According to DFT (r2SCAN), B6 Ta2 Ti1 [P6/mmm] has a total magnetic moment of 0.00 μB/formula unit. According to DFT-PBEsol, Cu1 Fe1 Pt6 [P4/mmm] has a total magnetic moment of 3.95 μB/formula unit. According to r2SCAN+rVV10, As1 Cl3 Sr3 [Pm-3m] has a total magnetic moment of 0.00 μB/formula unit. According to DFT-PBEsol, C4 V1 Zr4 [I4/m] (remark: another spin order may be lower) has a total magnetic moment of 0.68 μB/formula unit. At the DFT (r2SCAN) level, Cu1 Hf1 Sc1 Zn1 [P4/nmm] shows a total magnetic moment of 0.91 μB/formula unit. At the DFT (r2SCAN) level, Li2FeHfF8 [I-4] (remark: another spin order may be lower) shows a total magnetic moment of 4.00 μB/formula unit. At the DFT (r2SCAN) level, As4 Ca1 Y4 [I4/mmm] shows a total magnetic moment of 0.00 μB/formula unit. According to hybrid DFT (HSE06), CuMnF4 [P21/c] has a total magnetic moment of 4.00 μB/formula unit. According to hybrid DFT (HSE06), B1 Ru2 [P4<sub>2</sub>/mnm] has a total magnetic moment of 3.0 μB/formula unit. At the HSE06+D3 level, Ag2 Ga1 In1 Te4 [I-4] shows a total magnetic moment of 0.00 μB/formula unit. At the DFT-PBEsol level, Al3 Ce1 In5 Pd2 [Cm] (remark: another spin order may be lower) shows a total magnetic moment of 0.97 μB/formula unit. At the DFT (r2SCAN) level, H1 Pt2 Sr2 [P-6m2] shows a total magnetic moment of 0.00 μB/formula unit. According to r2SCAN+U, Cl6 Fr2 Pu1 [P-3m1] has a total magnetic moment of 4.00 μB/formula unit. At the r2SCAN+U level, Bi2 Cu1 Fe1 O6 [R3] shows a total magnetic moment of 3.0 μB/formula unit. According to DFT-PBEsol, Bi1 Fe1 O4 [Cmmm] (remark: other calculations of this phase find no net moment) has a total magnetic moment of 2.70 μB/formula unit. According to WC, Ag1 Cu5 Mo2 Ti2 [P4mm] has a total magnetic moment of 0.46 μB/formula unit. At the DFT (r2SCAN) level, In1 Nb2 Sn1 [Pm] shows a total magnetic moment of 0.00 μB/formula unit. At the r2SCAN+rVV10 level, Ag1 Mg3 Sb3 [Cm] shows a total magnetic moment of 0.00 μB/formula unit. According to DFT-PBE, Li2CoNiO4 [I-4m2] (remark: another spin order may be lower) has a total magnetic moment of 0.80 μB/formula unit. At the DFT-PBEsol level, Co1 Rh1 [Fd-3m] (remark: doubtful; another spin order may be lower) shows a total magnetic moment of 2.22 μB/formula unit. According to r2SCAN+rVV10, Gd1 I6 Na3 [C2] has a total magnetic moment of 7.0 μB/formula unit. At the DFT (r2SCAN) level, As12 Rh3 Ru1 [R-3] shows a total magnetic moment of 0.00 μB/formula unit. At the DFT-PBEsol level, Ca1 Cd1 Tl4 [Cmmm] shows a total magnetic moment of 0.00 μB/formula unit. According to DFT (r2SCAN), Ru2TiSi [Fm-3m] has a total magnetic moment of 0.00 μB/formula unit.